compound; symmetry; functional; result
Li3BO3; P2_1/c, #14; r2SCAN+rVV10; "volume of the conventional unit cell 238.0 Å³; number of atoms in the cell 28; volume per atom 8.500 Å³"
Ti4TeSe3; P-6m2; SevenNet-0 (machine-learned potential); "volume of the conventional unit cell 145.3 Å³; number of formula units Z 1"